{"compound": "Ag₂PtMg₄", "space_group": "R3̄m, No. 166", "method": "r²SCAN", "CIELAB lightness": 88, "a*": -1, "CIELAB yellow-blue coordinate b*": 3, "metric chroma C*ab": 3}